DFT results

When Mn3Pd4Cu in Fmmm is calculated with r²SCAN (remark: metallic, and in good metals electrons carry most of the heat), the B/G ratio is 2.27, the longitudinal sound velocity vL is 5.00 km s⁻¹, the speed of sound (transverse waves) is 2.64 km s⁻¹, the mean sound speed is 2.95 km s⁻¹, the T_Debye is 361 K and the minimum lattice thermal conductivity is 0.97 W/(m·K).